Simulation summary

compound  symmetry  system  measured  theory  remark  result
La7LuTa8O8N16  Cm, No. 8  -  -  HSE06  -  net magnetic moment 0.00 μB per atom
MgCu2SnSe3Te  Cm, No. 8  -  -  r2SCAN+SOC  -  volume 25.4 Å³ per atom
Cu2HgGeSe3S  Cm, No. 8  -  -  r2SCAN+rVV10  -  density 6.31 g/cm³; energy above competing phases 11 meV/atom; cohesive energy 3.34 eV/atom
MnSbS3  Pnma  -  -  r2SCAN+rVV10  -  electrons per atom (filled shells, Mn 3d) 5.3; band centre from the Fermi level (filled shells, Mn 3d) -3.54 eV; electrons per atom (filled shells, Sb 5s) 1.9; band centre from the Fermi level (filled shells, Sb 5s) -8.91 eV; electrons per atom (filled shells, Sb 5p) 2.4; electrons per atom (filled shells, S 3p) 4.7
intermetallic LiTiPdIn  F-43m, No. 216  -  -  DD-RSH-CAM  -  theoretical band gap 0.59 eV
HfZr3BN3  Pm-3m, No. 221  -  -  r²SCAN  -  electrons per atom (filled shells, Hf 5d) 2.3; band centre from the Fermi level (filled shells, Hf 5d) -4.39 eV; electrons per atom (filled shells, Zr 4d) 2.6; band centre from the Fermi level (filled shells, Zr 4d) -3.81 eV; electrons per atom (filled shells, B 2p) 2.5; band centre from the Fermi level (filled shells, B 2p) -2.73 eV
Na2LaScTe4 (sodium lanthanum scandium telluride)  P2/m, No. 10  -  -  r2SCAN+rVV10  -  nearest neighbours (Sc–Te) 2.98 Å; nearest neighbours (Na–Te) 3.14 Å; nearest neighbours (La–Te) 3.18 Å
Ba2P2S6  P21/c  S vacancy, site 4e at 0.31 0.53 0.25  -  DD-RSH-CAM  -  transition level above valence band (+2/+1) 0.73 eV; transition level below conduction band (+2/+1) 4.35 eV; transition level above valence band (+1/0) 1.24 eV; transition level below conduction band (+1/0) 3.83 eV
intermetallic TiW2Co  Imm2, No. 44  -  -  EAM (force field)  -  lowest optical phonon at the zone centre (negative if imaginary) 98.01 cm⁻¹
BaLa3Cr3TiO12  Pmmm, No. 47  -  -  r2SCAN+U and HSE06  has imaginary modes  electronic permittivity 5.19; refractive index 2.28; birefringence 0.020; reflectance below the gap 0.152; electronic polarisability 33.2 Å³ per formula unit; highest polar longitudinal frequency 760 cm-1
Ac2GeCl2  P-3m1, No. 164  -  -  HSE06  -  theoretical least direct gap 1.12 eV; theoretical band gap with spin-orbit coupling 1.00 eV; theoretical least direct gap with spin-orbit coupling 1.04 eV
intermetallic Zr2Ru3In2  I4/mmm, No. 139  -  -  r²SCAN  -  formation energy -0.44 eV per atom
ZnInBrCl2  P2_1/m, No. 11  -  -  r2SCAN+rVV10  -  energy above hull 31 meV/atom; cohesive energy 2.81 eV/atom; density 4.04 g/cm³
YMoO3 (yttrium molybdenum oxide)  Pnma, No. 62  transition: Néel  -  HSE06 fit to orders, Monte Carlo  -  Néel temperature by the fit to orders in HSE06 267 K
intermetallic La8Ir5Cu  I-4, No. 82  -  -  r²SCAN  -  states at Fermi level with spin-orbit coupling 0.27 per eV per atom; cohesive energy with spin-orbit coupling 5.41 eV/atom
Ti4Ge2N7  R-3m  -  -  r²SCAN  -  density 5.26 g/cm³; cohesive energy 5.85 eV/atom; states at Fermi level 0.249 per eV per atom
intermetallic Tb3Os  Pnma, No. 62  -  -  r²SCAN  -  permittivity at 633 nm (ε1) 3.7; permittivity at 633 nm (ε2) 21
tetragonal BiOCl  P4/nmm  C on O's site, in the growth that favours it most  -  r2SCAN+rVV10 with HSE06 band edges  further charges may be stable  formation energy with Fermi level at valence band top (charge -2) 8.85 eV
intermetallic RhZnGa4  I4/mcm, No. 140  -  -  r²SCAN  -  nearest neighbours (Rh–Zn) 2.47 Å; nearest neighbours (Rh–Ga) 2.62 Å
Ca5Al2Sb6  Pbam  Sb vacancy, site 4h at 0.02 0.4 0.5  -  r2SCAN+rVV10 with HSE06 band edges  -  unpaired electrons (charge +1) 0.00; unpaired electrons (charge 0) 1; unpaired electrons (charge -1) 0.00
LuCu3S3 (lutetium copper sulfide)  R-3, No. 148  -  LuCu3S3 (trigonal, P-3): density = 6.44 g/cm³ (direct density measurement)  r²SCAN  -  energy above hull 8 meV/atom; cohesive energy 4.53 eV/atom; density 6.46 g/cm³
orthorhombic Ca2Ga2O5(010)/orthorhombic MgTi2O5(001) interface  -  -  -  r2SCAN+rVV10 with HSE06 band edges  -  valence offset (film less substrate) 0.56 eV; conduction offset (film less substrate) 0.11 eV
Ca3N2 (calcium nitride)  Ia-3, No. 206  -  band gap = 1.55 eV (α, anti-bixbyite)  HSE06  -  theoretical band gap 2.05 eV
Cs2PbZnF6 (cesium lead zinc fluoride)  Fm-3m, No. 225  on the lattice of Rb2PbZnF6  -  r²SCAN  -  lowest optical phonon at the zone centre (negative if imaginary) 78.01 cm⁻¹; mean electronic relative permittivity 2.782; long-wavelength refractive index (mean over directions) 1.668; birefringence (extraordinary less ordinary index) 0.000